Computed values

SiOS (space group I-43m) was studied in r2SCAN, quasi-harmonic to first order, at constant pressure, with the electrons' part, if any, where its r2SCAN isobaric heat capacity at room temperature equals 52.8 J/(mol K). Within DFT (r2SCAN), Zr6PdGa (space group Pm-3) is found to have a formation energy relative to the convex hull of 60 meV atom⁻¹, an energy of cohesion of 5.46 eV per atom, a total density of states (TDOS) at EF of 1.14 per eV per atom, an unenhanced Sommerfeld coefficient γ of 21.44 mJ/(mol K²) and a density of 7.31 g/cm³. Al2Ga2N3As (space group Cmm2) was studied in DFT (r2SCAN), where its minimum optical phonon frequency ω_min at the Γ point (imaginary modes negative) equals 134.5 1/cm, its orientation-averaged linear thermal expansion coefficient αL(300 K) equals 4.946 ×10⁻⁶ K⁻¹, its thermodynamic Grüneisen parameter γth at room temperature equals 0.942, its heat capacity at constant pressure (300 K) equals 151.92 J/(mol K) and its entropy at 298.15 K equals 144.32 J/(mol K). ZnY4N2S (space group P-6m2) was studied in DFT (r2SCAN), where its formation energy relative to the convex hull equals 113 meV atom⁻¹, its energy of cohesion equals 5.35 eV per atom, its total density of states (TDOS) at EF equals 0.28 per eV per atom, its unenhanced Sommerfeld coefficient γ equals 5.28 mJ/(mol K²) and its density equals 5.31 g/cm³. BiCuPd2 (space group Fm-3m) was studied in DFT (r2SCAN), where its formation energy relative to the convex hull equals 97 meV atom⁻¹, its energy of cohesion equals 3.71 eV per atom, its total density of states (TDOS) at EF equals 0.34 per eV per atom, its unenhanced Sommerfeld coefficient γ equals 3.20 mJ/(mol K²), its density equals 11.94 g/cm³ and its formation energy with SOC equals -0.060 eV per atom. Mg4TeSe3 (space group P-43m) was studied in DFT-PBEsol, where its mean clamped-ion dielectric constant equals 5.002, its orientation-averaged linear thermal expansion coefficient αL(300 K) equals 4.723 ×10⁻⁶ K⁻¹, its thermodynamic Grüneisen parameter γth at room temperature equals 0.459, its heat capacity at constant pressure (300 K) equals 185.44 J/(mol K), its entropy at 298.15 K equals 276.96 J/(mol K) and its direction-averaged n(0) equals 2.236. Within DFT (r2SCAN), Ti4PS5 (space group C2/m) is found to have a formation energy relative to the convex hull of 69 meV atom⁻¹, an energy of cohesion of 5.16 eV per atom, a total density of states (TDOS) at EF of 0.53 per eV per atom, an unenhanced Sommerfeld coefficient γ of 12.5 mJ/(mol K²) and a density of 3.56 g/cm³. When BaO (Fm-3m) is measured, the heat capacity is 47.3 J/(mol K) (298.15 K). B1 barium monoxide (BaO) was studied in DFT (r2SCAN), where its CV,m at 50 K equals 17.6 J/(mol K), its CV,m at 100 K equals 33.2 J/(mol K), its CV,m at 200 K equals 43.8 J/(mol K), its CV,m at 298 K equals 47.0 J/(mol K), its CV,m at 600 K equals 49.2 J/(mol K) and its CV,m at 1000 K equals 49.6 J/(mol K).